Calculated properties

Crystal & Space group & Theory & Result \\
\hline
MoFe$_{4}$Li$_{5}$O$_{10}$ & C2/m, no. 12 & r2SCAN+U & volume of the unit cell (Z = 2) 368.4 Å³ \\
Ca$_{4}$H$_{6}$O & P4$_{2}$/nmc, no. 137 & HSE & conventional cell volume (22 atoms) 316.4 Å³ \\
tetragonal lithium cobalt oxide & P4/mmm & GGA-PBEsol & conventional cell volume (4 atoms) 31.09 Å³ \\
Ba2CrGaO5 & Imma & PBE+U & unit-cell volume 535.7 Å³; number of formula units Z 4 \\
Zn$_{3}$Cd$_{2}$Se$_{3}$Te$_{2}$ & R3m, no. 160 & HSE & volume of the conventional unit cell (hexagonal axes) 832.6 Å³; number of formula units Z 3 \\
LuY$_{2}$F$_{3}$Br$_{6}$ & C2/m, no. 12 & vdW-DF & volume of the conventional unit cell (Z = 2) 732.0 Å³ \\
ZrNiO$_{3}$ & R3c, no. 161 & SevenNet-l3i5 (machine-learned potential) & volume of the unit cell (hexagonal axes) 351.7 Å³; number of formula units Z 6 \\
Hf2ZrSiO8 & Pmm2 & MACE-MPA-0 (machine-learned potential) & conventional cell volume 131.9 Å³; number of atoms in the cell 12 \\
SiSO & I2$_{1}$2$_{1}$2$_{1}$, no. 24 & revTPSS & conventional cell volume 224.6 Å³; number of atoms in the cell 12; volume per atom 18.72 Å³ \\
ZrSi$_{2}$O$_{6}$ & C2/c, no. 15 & r²SCAN & conventional cell volume 957.6 Å³; number of formula units Z 8 \\
AlBiPAs & R3m, no. 160 & r2SCAN+D3(BJ)-ATM & unit cell volume (hexagonal axes, Z = 6) 649.8 Å³ \\
NaB3O5 & I-42d & r2SCAN+rVV10 & unit cell volume 946.8 Å³; number of atoms in the cell 72 \\